We ran PBE on CsFeSi2O6 [Fdd2, #43] and found that its largest atomic moment is 3.58 μB, its magnetisation is 0.00 T and its lead of parallel spins over the best other order is -26 meV per magnetic atom.

We ran HSE06@PBE on YInGa2O6 [P-3m1] and found that its calculated smallest direct gap is 3.730 eV.

When a neutral Ga interstitial in GaInAsSb [R3m] (28-atom cell) is calculated with PBE, the largest shift of a host atom is 0.188 Å.

When CaYCu4 [Imm2, #44] is calculated with r2SCAN, the net magnetic moment is 0.0 μB per atom.

When Na2Co3Al2O8F [P3m1, #156] (no spin) is calculated with r2SCAN+U, the density is 3.92 g/cm³.

We ran PET-OMat-S+D3(BJ) (machine-learned potential) on NaCl-type BaS (+2.4% biaxial strain in the (001) plane) and found that its lowest optical phonon at the zone centre (negative if imaginary) is 117.3 cm⁻¹, its mean lattice thermal conductivity at 300 K is 4.661 W/(m K), its lattice thermal conductivity across the c axis at 300 K is 4.171 W/(m K), its lattice thermal conductivity along the c axis at 300 K is 5.639 W/(m K) and its mean lattice thermal conductivity at 300 K with a single isotope of each element is 4.682 W/(m K).

We ran r2SCAN on Nb3B2H3 [Pmmn] and found that its density is 7.00 g/cm³, its energy above competing phases is 31 meV/atom, its cohesive energy is 5.33 eV/atom and its states at Fermi level is 0.35 per eV per atom.

When TiTaAg2 [P-6m2, #187] is calculated with r2SCAN+SOC (remark: doubtful), the mean Fermi velocity is 2.936 10⁵ m/s.

When YbBi2O4Br [P4/mmm, #123] is calculated with the free ion's multiplets, the free f ion's effective moment at 300 K is 4.5 μB.

When wurtzite AlN [P63mc, #186] (-1.5% uniaxial strain along [1-100]) is calculated with PET-MAD-S 1.6 (machine-learned potential), the mean lattice thermal conductivity at 300 K is 287.4 W/(m K), the lattice thermal conductivity across the c axis at 300 K is 290.1 W/(m K), the lattice thermal conductivity along the c axis at 300 K is 281.9 W/(m K) and the mean lattice thermal conductivity at 300 K with a single isotope of each element is 287.8 W/(m K). In the lab, unstrained AlN (P63mc) shows a thermal conductivity of 260 W/(m K) (substrate ceramic). In the lab, unstrained AlN (hexagonal, P63mc) shows a thermal conductivity of 285 W/(m K). In the lab, unstrained AlN (wurtzite, P63mc) shows a thermal conductivity of 180 W/(m K) (ceramic).

When BaPd5P3 [Cmcm, #63] is calculated with r2SCAN, the net magnetic moment is 0.0 μB per atom.

When InAl2GaAs3Sb [Cm, #8] (Cm order with 46% unlike pairs) is calculated with PET-MAD-S 1.6 (machine-learned potential), the energy relative to the Cm order with 54% unlike pairs is 0.656 meV/atom.